Simulation summary

formula	theory	remark	hole barrier [eV]
amorphous PrYO3 on 4H-SiC	r2SCAN with hybrid band edges	a learned potential made the glass; 4f levels left out	2.163
GaN channel with an a-Ti0.9Ga0.1O1.95 dielectric	r2SCAN with hybrid band edges	a learned potential made the glass	0.884